| compound | space group | theory | d_NN(Cr–S) [Å] | d_NN(U–S) [Å] | d_NN(Tl–S) [Å] |
|---|---|---|---|---|---|
| Tl₂CrUS₄ | No. 10 | r2SCAN meta-GGA | 2.52 | 2.68 | 3.18 |